{"compound": "chalcopyrite In0.5Al0.5As", "system": "free holes", "method": "HSE06 + SOC", "highest power factor normalised by the relaxation time at room temperature [×10¹⁰ W/(m K² s)]": 8.7, "highest power factor normalised by the relaxation time at 600 K [×10¹⁰ W/(m K² s)]": 32, "highest power factor normalised by the relaxation time at 900 K [×10¹⁰ W/(m K² s)]": 62}
{"compound": "PbS", "space_group": "Cmcm", "system": "holes", "method": "HSE06 + SOC", "highest power factor normalised by the relaxation time at room temperature [×10¹⁰ W/(m K² s)]": 14, "highest power factor normalised by the relaxation time at 600 K [×10¹⁰ W/(m K² s)]": 40, "highest power factor normalised by the relaxation time at 900 K [×10¹⁰ W/(m K² s)]": 78}
{"compound": "AgPSe3", "space_group": "C2/m", "system": "electrons", "method": "HSE06 + SOC", "highest power factor normalised by the relaxation time at room temperature [×10¹⁰ W/(m K² s)]": 17, "highest power factor normalised by the relaxation time at 600 K [×10¹⁰ W/(m K² s)]": 38, "highest power factor normalised by the relaxation time at 900 K [×10¹⁰ W/(m K² s)]": 50}
{"compound": "cesium fluorosilicate", "space_group": "Fm-3m", "system": "electrons in the conduction band", "method": "HSE06 + SOC", "highest power factor normalised by the relaxation time at room temperature [×10¹⁰ W/(m K² s)]": 3.0, "highest power factor normalised by the relaxation time at 600 K [×10¹⁰ W/(m K² s)]": 8.3, "highest power factor normalised by the relaxation time at 900 K [×10¹⁰ W/(m K² s)]": 15}
{"compound": "Na3OCl", "space_group": "Pm-3m", "system": "holes", "method": "HSE06 + SOC", "remark": "The holes are so heavy that they may hop rather than move in bands, which the calculation assumes", "highest power factor normalised by the relaxation time at room temperature [×10¹⁰ W/(m K² s)]": 22, "highest power factor normalised by the relaxation time at 600 K [×10¹⁰ W/(m K² s)]": 34, "highest power factor normalised by the relaxation time at 900 K [×10¹⁰ W/(m K² s)]": 36}
{"compound": "SrZnSbF", "space_group": "P4/nmm", "system": "holes", "method": "HSE06 + SOC", "highest power factor normalised by the relaxation time at room temperature [×10¹⁰ W/(m K² s)]": 13, "highest power factor normalised by the relaxation time at 600 K [×10¹⁰ W/(m K² s)]": 35, "highest power factor normalised by the relaxation time at 900 K [×10¹⁰ W/(m K² s)]": 58}
{"compound": "Ba2S3", "space_group": "I41md", "system": "electrons", "method": "r²SCAN + SOC", "highest power factor normalised by the relaxation time at room temperature [×10¹⁰ W/(m K² s)]": 46, "highest power factor normalised by the relaxation time at 600 K [×10¹⁰ W/(m K² s)]": 72, "highest power factor normalised by the relaxation time at 900 K [×10¹⁰ W/(m K² s)]": 90}
{"compound": "α-strontium cyanamide", "system": "free holes", "method": "HSE06 + SOC", "(PF/τ)_max (300 K, abs(S) ≥ 100 μV/K) [×10¹⁰ W/(m K² s)]": 11}